First-principles data

Formula; Space group; Theory; Result
orthorhombic Pd3CuIr4; Fmm2, No. 42; PET-OMat-S (machine-learned potential); "unit cell volume 463.8 Å³; number of atoms in the cell 32"
TaNbGe2; R-3m; DFT (r2SCAN); "volume of the conventional unit cell (hexagonal axes) 216.8 Å³; number of atoms in the cell 12; volume per atom 18.07 Å³"
tetragonal lithium gallate; I-42d, No. 122; DFT (r2SCAN); "conventional cell volume 171.4 Å³; number of atoms in the cell 16"
triclinic VTi15O24; P1, No. 1; r²SCAN+U; unit cell volume (Z = 1) 430.8 Å³
trigonal Ga2InSbAs2; P3m1, No. 156; PET-OMAD-S (machine-learned potential); "unit cell volume 159.1 Å³; number of formula units Z 1"
tetragonal ZnPd2Co; P4mm, No. 99; DFT (r2SCAN); "cell volume 54.12 Å³; number of formula units Z 1"
cubic AlAu2Hf; Fm-3m, No. 225; PET-OMAD-S (machine-learned potential); "unit cell volume (16 atoms) 279.3 Å³; volume per atom 17.46 Å³"
monoclinic Ta2SbVO10; Pm, No. 6; SevenNet-0+D3(BJ) (machine-learned potential); unit cell volume (14 atoms) 169.2 Å³
monoclinic VSb4; C2/c, No. 15; PET-OMat-S (machine-learned potential); unit cell volume (Z = 4) 546.8 Å³
tetragonal AgNa2AsSe4; I-4, No. 82; r²SCAN+rVV10; "cell volume V 413.0 Å³; number of atoms in the cell 16"
cubic Sc6Mg2C; Fm-3m, No. 225; DFT (LDA); "unit cell volume 734.8 Å³; number of formula units Z 4; volume per atom 20.41 Å³"
NiAu7; Fm-3m; hybrid DFT (HSE06); "unit-cell volume (Z = 4) 536.1 Å³; volume per atom 16.75 Å³"